Calculated properties

Formula & Symmetry & Case & Method & Cell volume per atom [Å^3/atom] \\
\hline
Mo4Au3O12 & Im-3 & -1% biaxial strain in the (001) plane & DFT-PBEsol & 11.5 \\